First-principles data

Q: What does GGA-PBEsol give for SrNiSn3 (Fmm2)?
A: The cell volume V is 479.0 Å³ and the number of atoms in the cell is 20.

Task: estimate the SevenNet-0 (machine-learned potential) result for CaN6 (Fddd, #70).
Answer: cell volume V (56 atoms) 767.4 Å³

Q: What does r2SCAN+U give for Ni2Al6O11 (P-1)?
A: The cell volume V is 704.5 Å³, the number of formula units Z is 4 and the volume per atom is 9.270 Å³.

Q: What does r2SCAN meta-GGA give for Zr2FeRu (P4/mmm, #123)?
A: The cell volume V is 67.40 Å³ and the number of formula units Z is 1.